Q: What does r²SCAN give for Na2CdOTe (P4/mmm)?
A: The electron effective mass in the ab plane is 0.17 m0 and the me*[001] is 0.21 m0.

Task: estimate the r²SCAN result for LuSc3(BO3)4 (P-1).
Answer: electron m* at 17° relative to [110] 1.7 m0, electron m* at 16° relative to [1−11] 2.0 m0 and electron m* at 17° relative to [1−1−1] 2.1 m0

Task: estimate the r²SCAN result for Ba3AgSbO6 (R-3c).
Answer: electron effective mass in the ab plane 0.47 m0 and me*[001] 0.32 m0

Q: What does r2SCAN+rVV10 give for SrSnS2 (Cm)?
A: The electron effective mass along b is 0.11 m0, the mn* at 5° to the bc-plane normal is 0.21 m0 and the electron effective mass me* at 5° from c is 0.77 m0.

Q: What does r²SCAN give for Ga2GeO4F2 (Pnma)?
A: The electron effective mass along b is 0.34 m0, the a-axis electron effective mass is 0.35 m0 and the me*[001] is 0.35 m0.

Task: estimate the r2SCAN+rVV10 result for K4LaNp3S8 (R-3m).
Answer: electron effective mass in the ab plane 0.47 m0 and me*[001] 0.80 m0

Q: What does r2SCAN+rVV10 give for KTlAg2I4 (I222)?
A: The me*[001] is 1.4 m0, the a-axis electron effective mass is 1.9 m0 and the electron effective mass along b is 2.1 m0.

Task: estimate the r²SCAN result for RbAlTi2O6 (C2/c).
Answer: electron effective mass me* at 2° from c 2.2 m0, mn* at 2° to the bc-plane normal 11 m0 and electron effective mass along b 19 m0